Calculated properties

When NaCuTe in P4/nmm, No. 129 is calculated with DFT-r2SCAN, the high-frequency dielectric constant ε∞ (r2SCAN) is 7.50.
We ran DFT-r2SCAN on SrMg(CO3)2 in R-3 and found that its high-frequency dielectric constant ε∞ (r2SCAN) is 2.60.
We ran DFT-r2SCAN on BaAg2S2 in R-3m, No. 166 and found that its high-frequency dielectric constant ε∞ (r2SCAN) is 6.77.
When RbAl(HPO3)2 in P-3m1 is calculated with DFT-r2SCAN, the high-frequency dielectric constant ε∞ (r2SCAN) is 2.35.
We ran DFT-r2SCAN on tetragonal thallium pertechnetate and found that its high-frequency dielectric constant ε∞ (r2SCAN) is 4.26.
We ran DFT-r2SCAN on Zn2Al2TaN5 in Cmc21, No. 36 and found that its high-frequency dielectric constant ε∞ (r2SCAN) is 5.63.
We ran DFT-r2SCAN on BaSeS in Cc, No. 9 and found that its high-frequency dielectric constant ε∞ (r2SCAN) is 5.22.
When SrBi2O6 in P63/mcm, No. 193 is calculated with DFT-r2SCAN, the high-frequency dielectric constant ε∞ (r2SCAN) is 3.98.
When ε-vanadyl phosphate in Cc, No. 9 is calculated with DFT-r2SCAN, the high-frequency dielectric constant ε∞ (r2SCAN) is 4.37.
When ordered Ge0.5Si2.5P2 in Imm2, No. 44 is calculated with DFT-r2SCAN, the high-frequency dielectric constant ε∞ (r2SCAN) is 8.44.
When Rb3TaS4 in Pnma, No. 62 is calculated with DFT-r2SCAN, the high-frequency dielectric constant ε∞ (r2SCAN) is 3.44.
When CsNaZrF6 in F-43m is calculated with DFT-r2SCAN, the high-frequency dielectric constant ε∞ (r2SCAN) is 2.01.